Simulation summary

At the r²SCAN level, Li2MoO3(TeO3) [P21/c] shows a mean Li on-site force constant of 53 N/m, a mean Mo on-site force constant of 811 N/m, a mean Te on-site force constant of 452 N/m and a mean O on-site force constant of 240 N/m.
At the r²SCAN level, Fr4RbHg3F12 [Im-3m] shows a ΔEf of -2.26 eV per atom.
At the r²SCAN level, LiInW2O8 [C2/c] (temp. 600 K) shows an a-axis lattice thermal conductivity of 2.0 W/(m K), a κ_lat (b axis) of 1.5 W/(m K) and a κ_lat (c axis) of 2.9 W/(m K).
At the r²SCAN level, YCoRuGa2 [I-4m2] shows an Y atomic magnetic moment μ(Y) of -0.08 μB, a Co atomic magnetic moment μ(Co) of 0.69 μB and a Ru atomic magnetic moment μ(Ru) of -0.27 μB.